When Be2TlCsF8 (space group No. 12) is calculated with r2SCAN meta-GGA, the nearest-neighbour Be–F distance is 1.48 angstrom, the nearest-neighbour Tl–F distance is 2.16 angstrom and the nearest-neighbour Cs–F distance is 3.08 angstrom. We ran r2SCAN meta-GGA on Zn15Cu2Zr2 (space group No. 166) and found that its dNN(Zn–Zn) is 2.47 angstrom, its dNN(Cu–Cu) is 2.58 angstrom and its nearest-neighbour Zr–Cu distance is 2.96 angstrom. We ran r2SCAN meta-GGA on PtPdTeO6 (space group No. 163) and found that its nearest-neighbour Te–O distance is 1.95 angstrom, its nearest-neighbour Pt–O distance is 2.01 angstrom and its nearest-neighbour Pd–O distance is 2.23 angstrom. We ran r2SCAN+rVV10 on Fr2NiP2 (space group Cmcm) and found that its dNN(P–P) is 2.17 angstrom, its nearest-neighbour Ni–P distance is 2.24 angstrom, its nearest-neighbour Fr–Ni distance is 3.47 angstrom and its nearest-neighbour Fr–P distance is 3.57 angstrom. When wurtz-stannite SnCdAg2S4 is calculated with r2SCAN+rVV10, the nearest-neighbour Sn–S distance is 2.40 angstrom, the nearest-neighbour Ag–S distance is 2.51 angstrom and the nearest-neighbour Cd–S distance is 2.52 angstrom. When ordered GeTe0.8S0.2 (space group No. 44) is calculated with r2SCAN+rVV10, the nearest-neighbour Ge–S distance is 2.54 angstrom and the nearest-neighbour Ge–Te distance is 2.77 angstrom. We ran r2SCAN meta-GGA on Ga2PdCa8 (space group No. 12) and found that its nearest-neighbour Ca–Ga distance is 3.05 angstrom and its nearest-neighbour Ca–Pd distance is 3.09 angstrom. When Pd2ScSi2 (space group No. 129) is calculated with r2SCAN meta-GGA, the nearest-neighbour Pd–Si distance is 2.34 angstrom and the nearest-neighbour Sc–Si distance is 2.99 angstrom. We ran r2SCAN meta-GGA on Ti2FePt9 (space group P4/mmm) and found that its nearest-neighbour Ti–Pt distance is 2.72 angstrom, its nearest-neighbour Fe–Pt distance is 2.76 angstrom and its dNN(Pt–Pt) is 2.76 angstrom. When MgAu4Al3 (space group I4/mmm) is calculated with r2SCAN meta-GGA, the nearest-neighbour Au–Al distance is 2.73 angstrom and the nearest-neighbour Mg–Au distance is 2.81 angstrom. When ULiSiO5 (space group No. 15) is calculated with r2SCAN+U, the nearest-neighbour Si–O distance is 1.63 angstrom, the nearest-neighbour Li–O distance is 1.92 angstrom and the nearest-neighbour U–O distance is 2.12 angstrom. When Mn3O4F2 (space group No. 2) is calculated with r2SCAN+U, the nearest-neighbour Mn–O distance is 1.87 angstrom and the nearest-neighbour Mn–F distance is 1.92 angstrom. When ZnPt2AuO6 (space group Cmmm) is calculated with r2SCAN meta-GGA, the nearest-neighbour Au–O distance is 1.99 angstrom, the nearest-neighbour Pt–O distance is 2.04 angstrom and the nearest-neighbour Zn–O distance is 2.21 angstrom. When FeMnSrC2 (space group No. 119) is calculated with r2SCAN meta-GGA, the nearest-neighbour Fe–C distance is 1.96 angstrom, the nearest-neighbour Mn–C distance is 1.96 angstrom and the nearest-neighbour Sr–C distance is 3.14 angstrom. We ran r2SCAN meta-GGA on GaAuPt2 (space group No. 123) and found that its nearest-neighbour Pt–Ga distance is 2.61 angstrom and its dNN(Au–Au) is 2.90 angstrom. We ran r2SCAN meta-GGA on Al2In2La3 (space group No. 12) and found that its dNN(Al–Al) is 2.58 angstrom, its nearest-neighbour In–Al distance is 2.75 angstrom and its nearest-neighbour La–Al distance is 3.27 angstrom. When Sc3ZrMn8 (space group P1) is calculated with r2SCAN meta-GGA, the dNN(Mn–Mn) is 2.55 angstrom, the nearest-neighbour Zr–Mn distance is 2.96 angstrom and the nearest-neighbour Sc–Mn distance is 2.97 angstrom. We ran r2SCAN meta-GGA on K3MnSc2S6 (space group C2/m) and found that its nearest-neighbour Mn–S distance is 2.44 angstrom, its nearest-neighbour Sc–S distance is 2.55 angstrom and its nearest-neighbour K–S distance is 3.08 angstrom. When Nb2InS4 (space group No. 44) is calculated with r2SCAN meta-GGA, the nearest-neighbour Nb–S distance is 2.47 angstrom and the nearest-neighbour In–S distance is 2.99 angstrom. We ran r2SCAN+rVV10 on ZnSr3O (space group No. 221) and found that its nearest-neighbour Sr–O distance is 2.57 angstrom and its nearest-neighbour Sr–Zn distance is 3.63 angstrom. We ran r2SCAN+rVV10 on RaFr2I4 (space group No. 12) and found that its nearest-neighbour Ra–I distance is 3.49 angstrom and its nearest-neighbour Fr–I distance is 3.94 angstrom. We ran r2SCAN meta-GGA on Ta2Se2S (space group No. 11) and found that its nearest-neighbour Ta–S distance is 2.44 angstrom and its nearest-neighbour Ta–Se distance is 2.51 angstrom. We ran r2SCAN meta-GGA on CuNi6Ta (space group No. 187) and found that its dNN(Ni–Ni) is 2.45 angstrom, its nearest-neighbour Ni–Cu distance is 2.50 angstrom and its nearest-neighbour Ta–Ni distance is 2.54 angstrom. When ZnAuNb4C2 (space group No. 187) is calculated with r2SCAN meta-GGA, the nearest-neighbour Nb–C distance is 2.17 angstrom, the nearest-neighbour Nb–Zn distance is 2.86 angstrom and the nearest-neighbour Nb–Au distance is 2.91 angstrom.